orthorhombic Cr-Pd-Pt compound CrPd₄Pt₃ in Immm, #71 by r²SCAN => logarithmic volume derivative of the magnetic moment 0.72, incompressibility K 207 GPa
tetragonal Ca-Co-In compound CaCoIn₆ in P4/mmm, #123 by r²SCAN => logarithmic volume derivative of the magnetic moment 6.97, incompressibility K 53.3 GPa
monoclinic nickel chromium sulfide NiCr₅S₈ in P2/m, #10 by r²SCAN => logarithmic volume derivative of the magnetic moment 0.51, incompressibility K 81.5 GPa
tetragonal iron cobalt gold nitride FeCo₂AuN in P4/mmm, #123 by r²SCAN => logarithmic volume derivative of the magnetic moment 0.49, incompressibility K 205 GPa